First-principles data

crystal  symmetry  method  remark  result
monoclinic NiRuGeSi  P2₁/m  PET-OMat-S (machine-learned potential)  -  unit cell volume 109.8 Å³; number of atoms in the cell 8
monoclinic VRhO₄H  P2/m  r2SCAN  -  conventional cell volume 61.88 Å³; number of atoms in the cell 7
D019 WIr3  P63/mmc  r²SCAN+rVV10  -  unit cell volume 115.2 Å³; number of formula units Z 2
monoclinic Sn₂AlAgNa₄  C2/m  revPBE  -  unit cell volume 448.9 Å³; number of formula units Z 2
trigonal Co₄SbTe₇  P3m1  r²SCAN+rVV10  -  volume of the unit cell 266.6 Å³; number of atoms in the cell 12
tetragonal Au₃CuTa₄Zr₄  I4mm  EAM (force field)  doubtful: it relaxed to a cell whose proportions differ from the given one's by over 8%  cell volume (24 atoms) 463.1 Å³
orthorhombic bismuth niobate (BiNbO₄)  Cmmm  r2SCAN  -  unit cell volume 169.4 Å³; number of atoms in the cell 12
TaNb2Ru9  Cmmm  PET-OMat-S (machine-learned potential)  -  volume of the unit cell 355.7 Å³; number of formula units Z 2
B2 GaCo  -  PET-OMAD-S (machine-learned potential)  -  volume of the conventional unit cell 22.91 Å³; number of formula units Z 1
tetragonal Pb₆AgBa  P4/mmm  PET-OMAD-S (machine-learned potential)  -  cell volume V (Z = 1) 259.7 Å³
orthorhombic CuRhF₈  Imm2  SevenNet-l3i5 (machine-learned potential)  -  unit cell volume 287.3 Å³; number of atoms in the cell 20
orthorhombic Al₃GaP₃As  Amm2  r²SCAN+SOC  -  cell volume V (16 atoms) 336.9 Å³; volume per atom 21.06 Å³
orthorhombic ordered Mg₀.₇₅Zn₀.₂₅O  Pmm2  PET-OMat-S (machine-learned potential)  -  unit cell volume 92.00 Å³; number of atoms in the cell 8
Ba2CaIn2P4  C2/m  r²SCAN+rVV10  -  unit cell volume (Z = 2) 482.0 Å³
orthorhombic CaBaSi  Pnma  r²SCAN+rVV10  -  unit cell volume 391.2 Å³; number of atoms in the cell 12
CsOsF6  R-3m  r2SCAN  -  cell volume V (hexagonal axes, Z = 3) 446.9 Å³
monoclinic In₂Ag₄CaSr₅  C2/m  PET-OMat-S (machine-learned potential)  -  volume of the conventional unit cell 738.7 Å³; number of atoms in the cell 24; volume per atom 30.78 Å³
hexagonal Ga₃P₂As  P6₃mc  GFN1-xTB (tight binding)  -  unit-cell volume (Z = 2) 275.8 Å³; volume per atom 22.99 Å³
Ag2Cu4As2Se3S5  Cm  PBEsol  -  conventional cell volume (32 atoms) 647.9 Å³; volume per atom 20.25 Å³
AgCu3O2  R-3m  PBE  -  conventional cell volume (hexagonal axes, 18 atoms) 264.1 Å³
tetragonal MnPt  P4/mmm  r²SCAN+rVV10  -  cell volume V 29.29 Å³; number of formula units Z 1
hexagonal SnRbF₃  P6₃mc  r2SCAN  -  volume of the conventional unit cell 279.3 Å³; number of atoms in the cell 10
trigonal Mg₆Y₂S₉  P-31m  HSE06  -  unit cell volume (Z = 1) 336.8 Å³
cubic sodium germanide (NaGe)  Fd-3m  PBE  -  unit cell volume 353.5 Å³; number of formula units Z 8; volume per atom 22.09 Å³